Calculated properties

* Nb6C2N (P312, #149): MACE-MPA-0 (machine-learned potential) volume per atom 14.0 Å3/atom